First-principles data

NaCHN<sub>4</sub>·H<sub>2</sub>O (space group Pmma, no. 51) by r²SCAN+rVV10 and r²SCAN → strongest infrared line 3382 cm-1, strongest infrared line's intensity 2334 km/mol, total infrared intensity 4421 km/mol, highest polar longitudinal frequency 3451 cm-1
C14H14N2O3 (space group P-1) by r²SCAN+rVV10 → electrons per atom (filled shells, N 2p) 3.5, band centre from the valence band top (filled shells, N 2p) -5.47 eV
Y<sub>4</sub>Ni<sub>3</sub>Ga (space group Pmm2, no. 25) by r2SCAN meta-GGA → colour CIELAB (L*) 79, colour CIELAB (a*) 1, colour CIELAB (b*) 2, colour CIELAB (C*) 2
GaHfTa<sub>2</sub>N<sub>2</sub> (space group P6<sub>3</sub>/mmc, no. 194) by HSE06 hybrid DFT → calculated band gap with spin-orbit coupling 0.00 eV
CsLiCu<sub>2</sub>S<sub>4</sub> (space group I-42m, no. 121) by r²SCAN+rVV10 → formation energy -0.7 eV/atom
SrY2O4 (space group Cmcm), interstitial H by DD-RSH-CAM → transition level above valence band (+1/-1) 5.09 eV, transition level below conduction band (+1/-1) 1.08 eV
Li<sub>3</sub>PmBi<sub>2</sub>S<sub>6</sub> (space group C2/m, no. 12) by r2SCAN meta-GGA → nearest neighbours (Li–S) 2.64 Å, nearest neighbours (Bi–S) 2.80 Å, nearest neighbours (Pm–S) 2.82 Å
W<sub>4</sub>S<sub>5</sub>Se<sub>3</sub> (space group P3m1, no. 156) by GFN1-xTB (tight binding) (remark: without LO-TO splitting) → highest zone-center phonon 444 cm-1
K<sub>2</sub>Zn<sub>3</sub>SnP<sub>4</sub> (space group Cm, no. 8) by r2SCAN meta-GGA → electrons per atom (filled shells, Sn 5p) 2.3, electrons per atom (filled shells, P 3p) 4.4, band centre from the valence band top (filled shells, P 3p) -2.61 eV
Rb<sub>5</sub>GaCl<sub>6</sub> (space group C2/m, no. 12) by r²SCAN+rVV10 → calculated band gap 4.6 eV
FePTe (space group P21/c), electrons by r²SCAN + SOC (remark: The undoped crystal's own electrons and holes change the coefficient by 10 μV/K or more up to 10¹⁹ per cm³ at 900 K, and the second set's often at heavier doping and lower temperature too. Those values hang on the gap, and on giving electrons and holes the same relaxation time. r2SCAN usually makes a gap too narrow) → highest power factor over relaxation time (300 K) 37 ×10¹⁰ W/(m K² s), highest power factor over relaxation time (600 K) 57 ×10¹⁰ W/(m K² s), highest power factor over relaxation time (900 K) 65 ×10¹⁰ W/(m K² s)
Sr<sub>2</sub>BeGe<sub>2</sub>O<sub>7</sub> (space group P-42<sub>1</sub>m, no. 113) by r2SCAN meta-GGA → mean Bader basin volume (Sr) 16.8 Å³, mean Bader basin volume (Be) 1.4 Å³, mean Bader basin volume (Ge) 8.1 Å³, mean Bader basin volume (O) 15.6 Å³
ScIr<sub>4</sub>ZnGa<sub>2</sub> (space group P4/mmm, no. 123) by r2SCAN meta-GGA → quadrupole coupling size (Zn) 0.218 MHz, highest NQR line (Zn) 0.065 MHz
Ti<sub>2</sub>VPtC (space group P4/mmm, no. 123) by r2SCAN meta-GGA → volume 14 Å³/atom
Ba<sub>2</sub>Mg<sub>2</sub>SnSi (space group P4mm, no. 99) by r2SCAN meta-GGA → electrons per atom (filled shells, Si 3p) 4.4, band centre from the Fermi level (filled shells, Si 3p) -1.77 eV
Pd<sub>3</sub>Bi<sub>2</sub>S<sub>2</sub> (space group I2<sub>1</sub>3, no. 199) by r2SCAN meta-GGA → calculated band gap 0.0 eV
Y<sub>3</sub>MgRh<sub>3</sub>Zn<sub>2</sub> (space group Amm2, no. 38) by r2SCAN meta-GGA (remark: metallic, and in good metals electrons carry most of the heat) → electronic thermal conductivity by Wiedemann Franz at 300 K 21 W/(m K), bulk over shear modulus 2.83, longitudinal sound speed 4.59 km/s, transverse sound speed 2.25 km/s, mean sound speed 2.53 km/s, Debye temperature 280 K, minimum lattice thermal conductivity 0.70 W/(m K)
SrMnO(BO<sub>3</sub>) (space group Pnma, no. 62) by HSE06 hybrid DFT → electronic permittivity 3.57, refractive index 1.89, birefringence 0.203, reflectance below the gap 0.095, electronic polarisability 9.12 Å³ per formula unit
CH<sub>3</sub>NH<sub>3</sub>InI<sub>3</sub> (space group Pm, no. 6) by r²SCAN+rVV10 → unscreened plasma energy of free electrons 2.80 eV, least unscreened plasma energy over polarisations 2.08 eV, lowest plasmon 1.41 eV, interband onset 2.12 eV, width of clear window above plasmon 0.71 eV, sunlight absorbed by an opaque piece 72 %
Sr<sub>2</sub>Ni<sub>4</sub>Sb<sub>3</sub>As (space group P-4m2, no. 115) by r2SCAN meta-GGA → nearest neighbours (Ni–As) 2.50 Å, nearest neighbours (Ni–Sb) 2.50 Å, nearest neighbours (Sr–Sb) 3.35 Å
RbScS2 (space group P63/mmc) by DFT-LDA → calculated band gap 1.5 eV
Mg<sub>2</sub>Ag<sub>2</sub>Ga (space group Cmc2<sub>1</sub>, no. 36) by r2SCAN meta-GGA → permittivity at 633 nm (ε1) -18, permittivity at 633 nm (ε2) 18
KTb<sub>2</sub>CuS<sub>4</sub> (001) (space group Cmcm, no. 63), outermost layer half a plane of KCuS, subsurface S, from the bulk band edges by HSE06 hybrid DFT (remark: 4f levels left out) → surface electron affinity 3.4 eV
GeO<sub>2</sub> (space group Pna2<sub>1</sub>, no. 33) by r2SCAN meta-GGA (remark: signs depend on the cell's orientation) → piezoelectric stress coefficient (e15) -0.12 C/m², piezoelectric stress coefficient (e24) -0.20 C/m², piezoelectric stress coefficient (e31) 0.18 C/m², piezoelectric stress coefficient (e32) -0.18 C/m², piezoelectric stress coefficient (e33) 0.41 C/m²